Computed values

- TlAg16B15Se32 (I-4): r2SCAN cell volume 2511 Å³, number of atoms in the cell 128, volume per atom 19.62 Å³
- CdTlClF$_2$ (P4mm): r2SCAN+rVV10 unit cell volume (Z = 1) 103.5 Å³
- CF$_4$ (C2/c): rVV10 volume of the unit cell (Z = 4) 251.2 Å³
- MgV2Te4 (C2/m): HSE12 unit cell volume (Z = 2) 360.4 Å³, volume per atom 25.74 Å³
- Pb$_3$Y (Pm-3m): PBEsol unit cell volume (4 atoms) 110.4 Å³
- Cs3Fe4Co2As6 (Immm): r2SCAN unit-cell volume 714.6 Å³, number of atoms in the cell 30
- ZrCa$_3$CAs$_2$ (P-6m2): r2SCAN unit cell volume (Z = 1) 171.1 Å³
- Ca$_2$SbF (Cmce): r2SCAN+rVV10 conventional cell volume 793.3 Å³, number of formula units Z 8, volume per atom 24.79 Å³
- NbTlOCl$_4$ (C2): r2SCAN+rVV10 cell volume 333.3 Å³, number of formula units Z 2
- NaVO2 (I41/a): r2SCAN unit cell volume 326.7 Å³, number of atoms in the cell 32
- SnPbSeTe (P4/mmm): PET-OMat-S (machine-learned potential) volume of the unit cell (Z = 1) 127.4 Å³
- orthorhombic TiBaO$_3$: rigid-ion Morse (force field) (remark: doubtful) conventional cell volume 128.2 Å³, number of atoms in the cell 10
- Li4GeO4 (Cmcm): r2SCAN+rVV10 unit-cell volume 338.8 Å³, number of formula units Z 4
- ZnPdIrRuNiY (Pm): r2SCAN conventional cell volume 97.56 Å³, number of formula units Z 1, volume per atom 16.26 Å³
- MgB$_2$GeO$_6$ (R-3): r2SCAN unit cell volume (hexagonal axes) 260.5 Å³, number of atoms in the cell 30
- stannite-type SnZnCu$_2$S$_4$: PET-MAD-S 1.6 (machine-learned potential) conventional cell volume 317.9 Å³, number of formula units Z 2
- gupeiite (Fe$_3$Si): MACE-MPA-0 (machine-learned potential) cell volume V 179.2 Å³, number of formula units Z 4, volume per atom 11.20 Å³
- GaV$_6$Ti (Amm2): PET-OMat-S (machine-learned potential) unit cell volume 224.7 Å³, number of atoms in the cell 16
- AlIn$_3$P$_4$ (I-42m): r2SCAN+rVV10 conventional cell volume 385.1 Å³, number of formula units Z 2
- V$_5$B$_6$ (Pmma): r2SCAN unit cell volume 189.9 Å³, number of atoms in the cell 22
- C$_{16}$H$_{10}$ZnN$_4$O$_2$ (P-1): rVV10 conventional cell volume 325.6 Å³, number of formula units Z 1
- PtPd$_2$Co$_2$ (I4mm): PET-OMat-S (machine-learned potential) volume of the conventional unit cell 136.7 Å³, number of atoms in the cell 10
- GaSbS$_3$ (Cmc2$_1$): rev-vdW-DF2 unit-cell volume 487.6 Å³, number of atoms in the cell 20
- ZnMg$_2$S$_3$ (Cmc2$_1$): HSEsol conventional cell volume 511.2 Å³, number of atoms in the cell 24